Calculated properties

When MoO$_2$Pb in P3m1, No. 156 is calculated with rev-vdW-DF2, the volume of the conventional unit cell (4 atoms) is 57.87 Å³.